Computed values

r²SCAN predicts that La$_2$IrPd$_3$Ge$_4$ in P$\bar{4}$m2 has a conventional cell volume of 192.5 Å³ and a number of atoms in the cell of 10.
r²SCAN+rVV10 gives MgZnSe$_2$ in R3m a volume of the unit cell (hexagonal axes) of 290.5 Å³ and a number of formula units Z of 3.